{"compound": "YIn₂BiTe₄", "space_group": "#10", "method": "DFT (PBEsol)", "volume of the unit cell (Z = 1) [Å³]": 258.2, "volume per atom [Å³]": 32.28}
{"compound": "InGa6Al5O18", "space_group": "P3", "method": "DFT (r2SCAN)", "volume of the unit cell [Å³]": 282.0, "number of atoms in the cell": 30}